Simulation summary

CaIn₇ (Fm-3m) was studied in r2SCAN, harmonic, where its max. phonon freq. (r2SCAN) equals 183 cm^-1, its lowest wavenumber of the cell-doubling phonons calculated with r2SCAN (negative if imaginary) equals 22 cm^-1, its upper bound over lower bound of the lowest forbidden phonon frequency range (DFT-r2SCAN, 1 if there is none) equals 1.58 and its C_V per unit volume at 298 K (r²SCAN, harmonic) equals 1.56 MJ/(m³·K).